First-principles data

formula; space group; case; theory; remark; result
KPbAsCl6; P312, trigonal; -; r2SCAN+rVV10; -; "hole mass (in the ab plane) 3.8 m_e; hole mass (along c) 2.3 m_e"
LiAg2Sb; Fm-3m, cubic; -; DFT (r2SCAN); -; "density 7.52 g/cm³; energy above competing phases 56 meV/atom; cohesive energy 2.66 eV/atom; states at Fermi level 0.08 per eV per atom"
RbK2GdV2O8; P-3m1, trigonal; -; DFT (r2SCAN); -; net moment 0.5 μB/atom
BiMgCdInO6; R3, rhombohedral; -; hybrid DFT (HSE06); -; theoretical band gap 2.0 eV
Sr2BN2F; Pnma, orthorhombic; N_F center, in the growth that favours it most; r2SCAN with HSE06 band edges; further charges may be stable; formation energy with Fermi level in mid gap 2.68 eV
Sc3Ir4Ga; Pmmm, orthorhombic; -; DFT (r2SCAN); -; volume 16 Å³/atom
double perovskite NaLa2OsO6; -; -; DFT (r2SCAN); without LO-TO splitting; top optical phonon 699 cm-1
Ti4O3N; Pm-3m; (100) surface, ending in Ti2O2 over Ti2ON and, on the other side, ending in Ti2ON over Ti2O2; DFT (r2SCAN); -; mean tensile surface stress averaged over directions 7.1 N/m
ordered InTe0.5S0.5; Pmn21, orthorhombic; -; hybrid DFT (HSE06); -; theoretical band gap 1.2 eV
AgPd(BF4)F2; P1, triclinic; -; DFT (r2SCAN); signs depend on the cell's orientation; "Pockels coefficient (r22) -24.8 pm/V; Pockels coefficient (r42) 14.9 pm/V; Pockels coefficient (r12) -7.94 pm/V; Pockels coefficient (r51) 6.92 pm/V; Pockels coefficient (r11) 6.63 pm/V; Pockels coefficient (r62) 6.21 pm/V"
film of Ir(001) on sinoite-type Si2N2O(110); -; -; r2SCAN+rVV10; this method failed its lab check; "work of separation 2.44 J/m²; work of adhesion (at most twice the metal's surface energy) 2.44 J/m²; contact angle 108 degrees"
Ag2CdSnSe4; I-42m; -; r2SCAN+rVV10; -; "electrons per atom (filled shells, Sn 5p) 2.0; electrons per atom (filled shells, Se 4p) 4.8; band centre from the valence band top (filled shells, Se 4p) -2.90 eV"
film of Hf2Ga on AlN(0001); -; -; DFT (r2SCAN); -; interface energy 1.51 J/m²
MoRh2Pd; Pmmn; -; DFT (r2SCAN); metallic, and in good metals electrons carry most of the heat; "bulk over shear modulus 2.58; longitudinal sound speed 5.89 km/s; transverse sound speed 2.98 km/s; mean sound speed 3.34 km/s; Debye temperature 410 K; minimum lattice thermal conductivity 1.1 W/(m K)"
SrLa2ZrO6; R3, rhombohedral; -; DFT (r2SCAN); -; "electronic permittivity 4.08; ionic permittivity 15.1; refractive index 2.02; birefringence 0.057; reflectance below the gap 0.114; electronic polarisability 19.4 Å³ per formula unit"
MgBeSi2P4; I-4, tetragonal; n-type carriers; HSE06 + spin-orbit coupling; -; "Seebeck coefficient at 600 K (doping 1e+18 per cm³) -485 μV/K; Seebeck coefficient at 600 K (doping 1e+19 per cm³) -294 μV/K; Seebeck coefficient at 600 K (doping 1e+20 per cm³) -152 μV/K; Seebeck coefficient at 600 K (doping 1e+21 per cm³) -65 μV/K"